Simulation summary

V3N2 [R-3c] | r2SCAN | electron-phonon resistivity at 300 K 55.5 μΩ·cm
Heusler YAu₂In | PBEsol with spin–orbit coupling | electron-phonon resistivity at 300 K 26.0 μΩ·cm
rhombohedral Mg₃Cu₃In [R3̄m], constrained to the Mg₃Rh₃In lattice | r2SCAN | electron-phonon resistivity at 300 K 7.7 μΩ·cm
hexagonal scandium monoselenide [P6̄m2] | r2SCAN | electron-phonon resistivity at 300 K 80.1 μΩ·cm
orthorhombic Ti₃Rh [Cmcm] | PBEsol | electron-phonon resistivity at 300 K 41.8 μΩ·cm
orthorhombic SrPdGa₃ [Cmcm] | r2SCAN | electron-phonon resistivity at 300 K 22.0 μΩ·cm
cubic Hf₃ZrN₄ [Pm3̄m] | PBEsol | electron-phonon resistivity at 300 K 10.8 μΩ·cm
cubic LiPtGa₂ [Fm3̄m] | PBEsol with spin–orbit coupling | electron-phonon resistivity at 300 K 12.0 μΩ·cm
orthorhombic WMoRu₅Ir [Amm2] | PBEsol | electron-phonon resistivity at 300 K 18.8 μΩ·cm
orthorhombic BaNi₂Si₂ [Cmcm] | r2SCAN | electron-phonon resistivity at 300 K 26.0 μΩ·cm
orthorhombic Y₂InGa [Amm2] | r2SCAN | electron-phonon resistivity at 300 K 49.8 μΩ·cm
A15 Nb₃Si | r2SCAN | electron-phonon resistivity at 300 K 110.0 μΩ·cm
trigonal HfZr₅C₃N₃ [P3m1] | PBEsol | electron-phonon resistivity at 300 K 37.4 μΩ·cm
orthorhombic nitinol [Pnma], constrained to the TiIr lattice | PBEsol (remark: doubtful) | electron-phonon resistivity at 300 K 151.1 μΩ·cm; vs expt.: unstrained TiNi (martensite, P21/m): resistivity = 80 μΩ cm (near-equiatomic alloy, approximate value)
K2Pt2Ge [C2221] | r2SCAN | electron-phonon resistivity at 300 K 43.6 μΩ·cm
tetragonal Pr₂Ni₂In [P4/mbm] | r2SCAN | electron-phonon resistivity at 300 K 49.0 μΩ·cm
tetragonal HfVSi [P4/nmm] | PBEsol with spin–orbit coupling | electron-phonon resistivity at 300 K 18.0 μΩ·cm
tetragonal tin monophosphide | r2SCAN | electron-phonon resistivity at 300 K 8.6 μΩ·cm
trigonal RuIr₂Si₂ [P3̄m1] | PBEsol | electron-phonon resistivity at 300 K 11.3 μΩ·cm
MgCu2-type BaPt₂ | PBEsol with spin–orbit coupling | electron-phonon resistivity at 300 K 30.0 μΩ·cm
Mg2NiAg [Fm-3m] | PBEsol | electron-phonon resistivity at 300 K 5.3 μΩ·cm
orthorhombic MoZnB₄ [Immm] | PBEsol | electron-phonon resistivity at 300 K 32.5 μΩ·cm
hexagonal Fe₆Ge₂B [P6̄2m] | PBEsol | electron-phonon resistivity at 300 K 23.0 μΩ·cm
Mg2LaCu2 [I4/mmm] | r2SCAN | electron-phonon resistivity at 300 K 17.2 μΩ·cm
cubic TaHfWMo [F4̄3m] | PBEsol | electron-phonon resistivity at 300 K 10.7 μΩ·cm
trigonal Ba₂SrCd₂ [P3̄m1], constrained to the Ba₂SrIn₂ lattice | r2SCAN | electron-phonon resistivity at 300 K 94.9 μΩ·cm
tetragonal SrNiSn₃ [I4mm] | r2SCAN | electron-phonon resistivity at 300 K 21.0 μΩ·cm
tetragonal TaTiCo₆ [P4/mmm] | PBEsol | electron-phonon resistivity at 300 K 14.5 μΩ·cm